Within r²SCAN+rVV10, Y₄CaTe₅ [I4/m] is found to have an interband part of Im ε(ω) at a photon energy of 3 eV of 1.9 and an interband part of Im ε(ω) at a photon energy of 5 eV of 8.6.
Within r²SCAN+rVV10, BiSbAs₂ [Pm] is found to have an incompressibility of 44 GPa.
Within r²SCAN+rVV10 with HSE06 band edges, a Sc vacancy defect in Sc₂Te₃ [Fddd] (16g site at (0.12, 0.12, 0.37), under growth conditions most favorable to the defect) is found to have a formation energy (EF = Eg/2) of 0.91 eV.
Within r2SCAN, BiGa₃B₄O₁₂ [R32] (remark: signs depend on the cell's orientation) is found to have an ionic Pockels coefficient r11 of -0.36 pm/V and an ionic Pockels coefficient r41 of 0.14 pm/V.
ScTiCo2 [P4/mmm] was studied in r2SCAN, where its second-order elastic constant C11 equals 246 GPa, its second-order elastic constant C12 equals 70.7 GPa, its second-order elastic constant C13 equals 73.8 GPa, its second-order elastic constant C33 equals 242 GPa, its second-order elastic constant C44 equals 77.3 GPa and its second-order elastic constant C66 equals 76.7 GPa.
HgI₂O₆ [P2₁] was studied in r²SCAN and r²SCAN+rVV10 (remark: signs depend on the cell's orientation), where its ionic Pockels coefficient r22 equals 6.00 pm/V, its ionic Pockels coefficient r61 equals 5.16 pm/V, its ionic Pockels coefficient r52 equals 2.75 pm/V, its ionic Pockels coefficient r12 equals 1.65 pm/V, its ionic Pockels coefficient r43 equals 0.65 pm/V and its ionic Pockels coefficient r32 equals 0.21 pm/V.
The (11-23) surface of BiCr3(BO3)4 [R32] (ending in 2 O over half a plane of O, B (out of BO) and 2 Cr, from the bulk band edges) was studied in r²SCAN+U, where its surface IP equals 6.15 eV.
Within r2SCAN, Ta₂CaO₆ [P4₂/mnm] is found to have an avg. Bader charge (Ca) of 1.61 e, an avg. Bader charge (Ta) of 3.05 e and an avg. Bader charge (O) of -1.29 e.
CoSnB₂O₆ [R3̄] (evaluated at temperature T = 600 K) was studied in r²SCAN+U, where its κ_lat equals 7.2 W/m·K, its isotopically pure lattice thermal conductivity equals 7.4 W/m·K, its lattice thermal conductivity κL for 100 nm grains equals 5.3 W/m·K, its phonon thermal diffusivity Dph equals 2.0 mm²/s, its isochoric heat capacity per unit volume equals 3.62 MJ/(m³ K) and its heat-capacity-weighted mean anharmonic linewidth relative to frequency (%) equals 2.0.
Within HISS, SnCuZr [P6₃mc] is found to have a lowest ω_opt(Γ) (< 0 if imaginary) of 79.36 cm^-1.
Zn on S's site in Mg2ZnS3 [Cc] (site 4a at 0.38 0.08 0.13) was studied in HSE06 (remark: further charges may be stable), where its charge-state transition level (+2/+4) referenced to the VBM equals 0.66 eV, its charge-state transition level (+2/+4) under the CBM equals 3.44 eV, its charge-state transition level (+1/+2) referenced to the VBM equals 2.25 eV, its charge-state transition level (+1/+2) under the CBM equals 1.85 eV, its charge-state transition level (0/+1) referenced to the VBM equals 2.51 eV and its charge-state transition level (0/+1) under the CBM equals 1.58 eV.
Within r2SCAN, Ti4FeCo5 [P4/mmm] is found to have a d ln μ/d ln V of the magnetic moment μ of 1.32 and a B of 167 GPa.
Within r2SCAN, Zn₆ScY₂ [P6/mmm] is found to have an interband part of Im ε(ω) at a photon energy of 3 eV of 6.7 and an interband part of Im ε(ω) at a photon energy of 5 eV of 9.4.
the trigonal lanthanum oxide (0001)/tetragonal Th₂N₂Te(101) interface, fit 2 was studied in r²SCAN+rVV10 with HSE06 band edges, where its valence band lineup (La₂O₃ measured from Th₂N₂Te) equals -2.32 eV and its conduction band lineup (La₂O₃ measured from Th₂N₂Te) equals 0.907 eV.
Within r²SCAN+rVV10, Na4LiBr5 [R-3m] is found to have an atomic volume of 24.5 Å³/atom.
VSe [P6₃/mmc] was studied in PBEsol+DMFT (remark: not the ground state), where its largest persistent d-electron local moment in the paramagnet equals 2.948 μB and its largest instantaneous d-shell magnetic moment equals 3.098 μB.
The (-113) surface of Ca4GeN4 [P-1] (ending in CaN over Ca3GeN3) was studied in r2SCAN, where its offset of occupied surface levels above the VB edge equals 0.51 eV, its onset of empty surface states below the bulk CB edge equals 0.60 eV and its mean in-plane tensile surface stress equals 1.3 N/m.
SrGeTeO6 [P312] was studied in r²SCAN with HSE06 band edges (remark: only lower bounds), where its p-type Fermi-level pinning energy relative to the valence band maximum equals 1.77 eV.
Al₁₇O₂₁N₃ [P1] was studied in r2SCAN, where its electron band mass equals 0.40 m₀.
Nd₂PrRb₃Te₆ [C2/m] was studied in r²SCAN+rVV10 (remark: 4f levels left out), where its theoretical direct band gap equals 2.05 eV, its theoretical band gap with SOC equals 1.25 eV and its theoretical smallest direct gap including spin–orbit coupling (SOC) equals 1.93 eV.
SrPtAs [P63/mmc] was studied in r2SCAN, where its modulus of the arsenic nuclear quadrupole coupling e²Qq/h equals 73.0 MHz and its highest pure quadrupole resonance frequency of arsenic equals 36.5 MHz.
Within rev-vdW-DF2, Sn₂NbSSe₅ [P3m1] (at 6 GPa) is found to have an electronic density of states near the Fermi level (within about 0.2 eV) of 0.257 states/eV per atom.
CuErP₂ [Pnma] was studied in r2SCAN, where its Er 5d PDOS per atom integrated over occupied states equals 2.2, its Cu 3d PDOS per atom integrated over occupied states equals 9.7, its Cu 3d-band center vs. EF (occupied states) equals -3.45 eV, its P 3p PDOS per atom integrated over occupied states equals 3.8 and its P 3p-band center vs. EF (occupied states) equals -3.86 eV.
Within r²SCAN+SOC, CB electrons in LaCa₂SbO₆ [P2₁/c] is found to have a thermoelectric power (TEP) at 600 K with doping of 1e+18 per cubic centimetre of -599 μV K⁻¹, a thermoelectric power (TEP) at 600 K with doping of 1e+19 per cubic centimetre of -403 μV K⁻¹, a thermoelectric power (TEP) at 600 K with doping of 1e+20 per cubic centimetre of -223 μV K⁻¹ and a thermoelectric power (TEP) at 600 K with doping of 1e+21 per cubic centimetre of -116 μV K⁻¹.